Within DFT-r2SCAN, ScCu3Te3 (R-3, #148) is found to have a single-crystal elastic constant C15 of -3.5 GPa.

Within DFT-r2SCAN, PtYCa2 (Amm2, #38) is found to have a single-crystal elastic constant C44 of 21.8 GPa, a single-crystal elastic constant C55 of 17.4 GPa and a single-crystal elastic constant C66 of 21.4 GPa.

Within DFT-r2SCAN, InLa4Si3 (Pmm2, #25) is found to have a single-crystal elastic constant C44 of 36.1 GPa, a single-crystal elastic constant C55 of 29.9 GPa and a single-crystal elastic constant C66 of 65.6 GPa.

La6GeSb2 (Amm2) was studied in r2SCAN+rVV10, where its single-crystal elastic constant C44 equals 27.9 GPa, its single-crystal elastic constant C55 equals 32.1 GPa and its single-crystal elastic constant C66 equals 31.9 GPa.

Within r2SCAN+rVV10, (H3O)AsF6 (P-1) is found to have a single-crystal elastic constant C11 of 46.1 GPa, a single-crystal elastic constant C12 of 16.9 GPa, a single-crystal elastic constant C13 of 8.5 GPa, a single-crystal elastic constant C22 of 34.6 GPa, a single-crystal elastic constant C23 of 8.1 GPa and a single-crystal elastic constant C33 of 45.7 GPa.

C14H10ClN3S (P-1, #2) was studied in r2SCAN+rVV10, where its single-crystal elastic constant C44 equals 4.5 GPa, its single-crystal elastic constant C55 equals 6.1 GPa, its single-crystal elastic constant C66 equals 6.1 GPa, its single-crystal elastic constant C14 equals 1.4 GPa, its single-crystal elastic constant C15 equals -1.6 GPa and its single-crystal elastic constant C16 equals -1.4 GPa.

Within r2SCAN+rVV10, VHgO3 (P-1, #2) is found to have a single-crystal elastic constant C45 of 13.4 GPa, a single-crystal elastic constant C46 of -10.2 GPa and a single-crystal elastic constant C56 of -7.7 GPa.

Within DFT-r2SCAN, PtNi4Sc (F-43m, #216) is found to have a single-crystal elastic constant C11 of 310 GPa, a single-crystal elastic constant C12 of 134 GPa and a single-crystal elastic constant C44 of 98.6 GPa.

In4ZnMg4 (I4/mmm, #139) was studied in DFT-r2SCAN, where its single-crystal elastic constant C11 equals 57.8 GPa, its single-crystal elastic constant C12 equals 48.1 GPa, its single-crystal elastic constant C13 equals 34.5 GPa, its single-crystal elastic constant C33 equals 79.9 GPa, its single-crystal elastic constant C44 equals 10.7 GPa and its single-crystal elastic constant C66 equals 2.4 GPa.

Within DFT-r2SCAN, Fe2MoTa3 (P4/mmm, #123) is found to have a single-crystal elastic constant C11 of 368 GPa, a single-crystal elastic constant C12 of 151 GPa, a single-crystal elastic constant C13 of 140 GPa, a single-crystal elastic constant C33 of 379 GPa, a single-crystal elastic constant C44 of 57.3 GPa and a single-crystal elastic constant C66 of 62.7 GPa.

Sn2SeS3 (Pm, #6) was studied in r2SCAN+rVV10, where its single-crystal elastic constant C44 equals 46.8 GPa, its single-crystal elastic constant C55 equals 9.1 GPa, its single-crystal elastic constant C66 equals 9.1 GPa, its single-crystal elastic constant C15 equals 0.0 GPa, its single-crystal elastic constant C25 equals -0.8 GPa and its single-crystal elastic constant C35 equals 1.0 GPa.

Al2Ti2Zr (P4/mbm, #127) was studied in DFT-r2SCAN, where its single-crystal elastic constant C11 equals 197 GPa, its single-crystal elastic constant C12 equals 67.6 GPa, its single-crystal elastic constant C13 equals 68.7 GPa, its single-crystal elastic constant C33 equals 161 GPa, its single-crystal elastic constant C44 equals 91.3 GPa and its single-crystal elastic constant C66 equals 74.9 GPa.

Pd9Te4 (P21/c, #14) was studied in DFT-r2SCAN, where its single-crystal elastic constant C11 equals 142 GPa, its single-crystal elastic constant C12 equals 80.2 GPa, its single-crystal elastic constant C13 equals 88.4 GPa, its single-crystal elastic constant C22 equals 159 GPa, its single-crystal elastic constant C23 equals 88.8 GPa and its single-crystal elastic constant C33 equals 168 GPa.

InMnLa3S7 (P63, #173) was studied in DFT-r2SCAN, where its single-crystal elastic constant C11 equals 99.6 GPa, its single-crystal elastic constant C12 equals 32.6 GPa, its single-crystal elastic constant C13 equals 40.8 GPa, its single-crystal elastic constant C33 equals 64.4 GPa and its single-crystal elastic constant C44 equals 31.2 GPa.

Ca3Sr5Si4 (Pm, #6) was studied in DFT-r2SCAN, where its single-crystal elastic constant C44 equals 24.2 GPa, its single-crystal elastic constant C55 equals 21.7 GPa, its single-crystal elastic constant C66 equals 30.1 GPa, its single-crystal elastic constant C15 equals 1.1 GPa, its single-crystal elastic constant C25 equals 1.0 GPa and its single-crystal elastic constant C35 equals -0.6 GPa.

W2ZnMgN4 (P-3m1, #164) was studied in DFT-r2SCAN, where its single-crystal elastic constant C11 equals 604 GPa, its single-crystal elastic constant C12 equals 189 GPa, its single-crystal elastic constant C13 equals 112 GPa, its single-crystal elastic constant C33 equals 539 GPa, its single-crystal elastic constant C44 equals 94.0 GPa and its single-crystal elastic constant C14 equals 12.4 GPa.

NiSr2Si3 (Fmmm, #69) was studied in DFT-r2SCAN, where its single-crystal elastic constant C44 equals 38.7 GPa, its single-crystal elastic constant C55 equals 59.5 GPa and its single-crystal elastic constant C66 equals 38.0 GPa.

Within DFT-r2SCAN, antiperovskite Mg3PN is found to have a single-crystal elastic constant C11 of 209 GPa, a single-crystal elastic constant C12 of 45.9 GPa and a single-crystal elastic constant C44 of 89.0 GPa.

Hf6NS (R-3, #148) was studied in DFT-r2SCAN, where its single-crystal elastic constant C11 equals 243 GPa, its single-crystal elastic constant C12 equals 89.5 GPa, its single-crystal elastic constant C13 equals 91.2 GPa, its single-crystal elastic constant C33 equals 213 GPa, its single-crystal elastic constant C44 equals 75.6 GPa and its single-crystal elastic constant C14 equals -18.7 GPa.

ScZrCoSi2 (C2/m) was studied in DFT-r2SCAN, where its single-crystal elastic constant C44 equals 105 GPa, its single-crystal elastic constant C55 equals 94.5 GPa, its single-crystal elastic constant C66 equals 105 GPa, its single-crystal elastic constant C15 equals 0.3 GPa, its single-crystal elastic constant C25 equals 7.2 GPa and its single-crystal elastic constant C35 equals 11.1 GPa.

Within DFT-r2SCAN, InPdTm (P-62m, #189) is found to have a single-crystal elastic constant C11 of 144 GPa, a single-crystal elastic constant C12 of 87.0 GPa, a single-crystal elastic constant C13 of 84.9 GPa, a single-crystal elastic constant C33 of 113 GPa and a single-crystal elastic constant C44 of 47.5 GPa.

PbCdLi2 (F-43m, #216) was studied in DFT-r2SCAN, where its single-crystal elastic constant C11 equals 42.7 GPa, its single-crystal elastic constant C12 equals 33.3 GPa and its single-crystal elastic constant C44 equals 34.8 GPa.

Within DFT-r2SCAN, Cu3YLa (Cmcm, #63) is found to have a single-crystal elastic constant C11 of 80.7 GPa, a single-crystal elastic constant C12 of 56.2 GPa, a single-crystal elastic constant C13 of 54.2 GPa, a single-crystal elastic constant C22 of 93.1 GPa, a single-crystal elastic constant C23 of 78.7 GPa and a single-crystal elastic constant C33 of 97.2 GPa.

Sc2Ba2P2O (I4/mmm, #139) was studied in r2SCAN+rVV10, where its single-crystal elastic constant C11 equals 137 GPa, its single-crystal elastic constant C12 equals 31.7 GPa, its single-crystal elastic constant C13 equals 11.1 GPa, its single-crystal elastic constant C33 equals 29.9 GPa, its single-crystal elastic constant C44 equals 10.7 GPa and its single-crystal elastic constant C66 equals 53.8 GPa.

Within DFT-r2SCAN, Ru2NdSi2 (I4/mmm, #139) is found to have a single-crystal elastic constant C11 of 279 GPa, a single-crystal elastic constant C12 of 119 GPa, a single-crystal elastic constant C13 of 81.4 GPa, a single-crystal elastic constant C33 of 192 GPa, a single-crystal elastic constant C44 of 82.7 GPa and a single-crystal elastic constant C66 of 124 GPa.

Al2TiCl8 (P21/c) was studied in r2SCAN+U+rVV10, where its single-crystal elastic constant C44 equals 5.3 GPa, its single-crystal elastic constant C55 equals 8.0 GPa, its single-crystal elastic constant C66 equals 8.5 GPa, its single-crystal elastic constant C15 equals 2.0 GPa, its single-crystal elastic constant C25 equals 1.7 GPa and its single-crystal elastic constant C35 equals -0.9 GPa.

Within r2SCAN+rVV10, C10H15N3O8 (P1, #1) is found to have a single-crystal elastic constant C44 of 9.1 GPa, a single-crystal elastic constant C55 of 11.1 GPa, a single-crystal elastic constant C66 of 14.7 GPa, a single-crystal elastic constant C14 of 1.1 GPa, a single-crystal elastic constant C15 of -13.6 GPa and a single-crystal elastic constant C16 of 1.9 GPa.

Zr4NbTe4 (I4/m) was studied in DFT-r2SCAN, where its single-crystal elastic constant C16 equals -7.5 GPa.

PdRhW (Cmcm, #63) was studied in DFT-r2SCAN, where its single-crystal elastic constant C11 equals 475 GPa, its single-crystal elastic constant C12 equals 198 GPa, its single-crystal elastic constant C13 equals 177 GPa, its single-crystal elastic constant C22 equals 467 GPa, its single-crystal elastic constant C23 equals 175 GPa and its single-crystal elastic constant C33 equals 499 GPa.

Within DFT-r2SCAN, Bi2Ba4O9 (P-1, #2) is found to have a single-crystal elastic constant C11 of 123 GPa, a single-crystal elastic constant C12 of 71.3 GPa, a single-crystal elastic constant C13 of 50.8 GPa, a single-crystal elastic constant C22 of 139 GPa, a single-crystal elastic constant C23 of 55.7 GPa and a single-crystal elastic constant C33 of 101 GPa.

IrZr2As (P21/m, #11) was studied in DFT-r2SCAN, where its single-crystal elastic constant C46 equals 2.2 GPa.

Ga2ZnCa8 (C2/m, #12) was studied in DFT-r2SCAN, where its single-crystal elastic constant C44 equals 27.4 GPa, its single-crystal elastic constant C55 equals 11.2 GPa, its single-crystal elastic constant C66 equals 25.5 GPa, its single-crystal elastic constant C15 equals -4.8 GPa, its single-crystal elastic constant C25 equals 0.4 GPa and its single-crystal elastic constant C35 equals -0.6 GPa.